{"formula": "Ga2GeO5", "sg": "Cmcm, No. 63", "case": "Fe at the Ga position, in the growth that favours it most", "xc": "r2SCAN with HSE06 band edges", "remark": "further charges may be stable", "ΔE_f(q = +2) with the Fermi energy at the VBM [eV]": -2.69, "ΔE_f(q = +1) with the Fermi energy at the VBM [eV]": -1.50, "ΔE_f(q = -1) with the Fermi energy at the VBM [eV]": 4.21}
{"formula": "ordered Hg0.5Cd0.5S", "sg": "Pmn2_1, No. 31", "case": "S antisite on the Hg site, in the growth that favours it most", "xc": "r2SCAN+rVV10 with HSE06 band edges", "remark": "further charges may be stable", "ΔE_f(q = +3) with the Fermi energy at the VBM [eV]": 0.99, "ΔE_f(q = +2) with the Fermi energy at the VBM [eV]": 0.80, "ΔE_f(q = +1) with the Fermi energy at the VBM [eV]": 1.04, "ΔE_f(q = 0) with the Fermi energy at the VBM [eV]": 1.61}
{"formula": "Cs5Nb2S4Cl9", "sg": "Immm, No. 71", "case": "Se at the Cl position, site 8l at 0 0.25 0.13, in the growth that favours it most", "xc": "r2SCAN+rVV10 with HSE06 band edges", "remark": "further charges may be stable", "ΔE_f(q = 0) with the Fermi energy at the VBM [eV]": 0.90, "ΔE_f(q = -1) with the Fermi energy at the VBM [eV]": 2.40}
{"formula": "SrMoN3", "sg": "P1, No. 1", "case": "H interstitial defect, in the growth that favours it most", "xc": "r2SCAN with HSE06 band edges", "ΔE_f(q = +1) with the Fermi energy at the VBM [eV]": -0.02, "ΔE_f(q = 0) with the Fermi energy at the VBM [eV]": 1.36}
{"formula": "Ba4TiSb4", "sg": "P4_2/nmc, No. 137", "case": "Sm at the Ba position, in the growth that favours it most", "xc": "r2SCAN+rVV10 with HSE06 band edges", "ΔE_f(q = +1) with the Fermi energy at the VBM [eV]": 0.32, "ΔE_f(q = 0) with the Fermi energy at the VBM [eV]": 1.12, "ΔE_f(q = -1) with the Fermi energy at the VBM [eV]": 2.32}
{"formula": "Rb2SrThS4", "sg": "P2/m, No. 10", "case": "Li at the Sr position, in the growth that favours it most", "xc": "r2SCAN+rVV10 with HSE06 band edges", "ΔE_f(q = +3) with the Fermi energy at the VBM [eV]": -0.10, "ΔE_f(q = +2) with the Fermi energy at the VBM [eV]": 0.33, "ΔE_f(q = +1) with the Fermi energy at the VBM [eV]": 0.51, "ΔE_f(q = 0) with the Fermi energy at the VBM [eV]": 1.40, "ΔE_f(q = -1) with the Fermi energy at the VBM [eV]": 2.38}
{"formula": "α-molybdenum ditelluride", "case": "Mo antisite on the Te site, in the growth that favours it most", "xc": "r2SCAN+rVV10 with HSE06 band edges", "ΔE_f(q = +2) with the Fermi energy at the VBM [eV]": 4.30, "ΔE_f(q = +1) with the Fermi energy at the VBM [eV]": 3.57, "ΔE_f(q = 0) with the Fermi energy at the VBM [eV]": 4.08, "ΔE_f(q = -1) with the Fermi energy at the VBM [eV]": 4.74, "ΔE_f(q = -2) with the Fermi energy at the VBM [eV]": 6.17}
{"formula": "columbite-type tin dioxide", "case": "F at the O position, in the growth that favours it most", "xc": "r2SCAN with HSE06 band edges", "ΔE_f(q = +1) with the Fermi energy at the VBM [eV]": -2.79, "ΔE_f(q = 0) with the Fermi energy at the VBM [eV]": 0.32}
{"formula": "Ca2PdO4", "sg": "Pbam, No. 55", "case": "O interstitial, in equilibrium with the phases into which the crystal would decompose", "xc": "r2SCAN with HSE06 band edges", "remark": "further charges may be stable", "ΔE_f(q = 0) with the Fermi energy at the VBM [eV]": 1.19, "ΔE_f(q = -1) with the Fermi energy at the VBM [eV]": 3.03}
{"formula": "Ruddlesden–Popper Sr3Ti2O7", "case": "Ti interstitial, in the growth that favours it most", "xc": "r2SCAN with HSE06 band edges", "remark": "further charges may be stable", "ΔE_f(q = +4) with the Fermi energy at the VBM [eV]": -10.39, "ΔE_f(q = +3) with the Fermi energy at the VBM [eV]": -6.97, "ΔE_f(q = +2) with the Fermi energy at the VBM [eV]": -3.54}
{"formula": "yttrium metaborate (YB3O6)", "sg": "Ibam, No. 72", "case": "Y monovacancy, in the growth that favours it most", "xc": "r2SCAN with HSE06 band edges", "remark": "further charges may be stable", "ΔE_f(q = +2) with the Fermi energy at the VBM [eV]": 5.46, "ΔE_f(q = +1) with the Fermi energy at the VBM [eV]": 5.18, "ΔE_f(q = 0) with the Fermi energy at the VBM [eV]": 7.15, "ΔE_f(q = -1) with the Fermi energy at the VBM [eV]": 8.83, "ΔE_f(q = -2) with the Fermi energy at the VBM [eV]": 9.78, "ΔE_f(q = -3) with the Fermi energy at the VBM [eV]": 12.62}
{"formula": "Y2OS2", "sg": "P2_1/c, No. 14", "case": "O interstitial, in the growth that favours it most", "xc": "r2SCAN with HSE06 band edges", "ΔE_f(q = +2) with the Fermi energy at the VBM [eV]": 0.94, "ΔE_f(q = +1) with the Fermi energy at the VBM [eV]": 1.49, "ΔE_f(q = 0) with the Fermi energy at the VBM [eV]": 1.81, "ΔE_f(q = -1) with the Fermi energy at the VBM [eV]": 4.22, "ΔE_f(q = -2) with the Fermi energy at the VBM [eV]": 5.41}
{"formula": "MgZn3O4", "sg": "Pmn21", "case": "interstitial H, in the growth that favours it most", "xc": "r2SCAN with HSE06 band edges", "ΔE_f(q = 0) with the Fermi energy at the VBM [eV]": 2.24, "ΔE_f(q = -1) with the Fermi energy at the VBM [eV]": 5.71}
{"formula": "Cu2InAlS4", "sg": "I-42m", "case": "F on S's site, in the growth that favours it most", "xc": "r2SCAN with HSE06 band edges", "ΔE_f(q = +1) with the Fermi energy at the VBM [eV]": 0.79, "ΔE_f(q = 0) with the Fermi energy at the VBM [eV]": 1.96, "ΔE_f(q = -1) with the Fermi energy at the VBM [eV]": 3.20}
{"formula": "CaBr2·6H2O", "sg": "P321, No. 150", "case": "La at the Ca position, in the growth that favours it most", "xc": "r2SCAN+rVV10 with HSE06 band edges", "remark": "further charges may be stable", "ΔE_f(q = +1) with the Fermi energy at the VBM [eV]": -1.38}
{"formula": "ZnAlON", "sg": "Pmc21", "case": "S on N's site, in equilibrium with the phases into which the crystal would decompose", "xc": "r2SCAN with HSE06 band edges", "ΔE_f(q = 0) with the Fermi energy at the VBM [eV]": 3.82}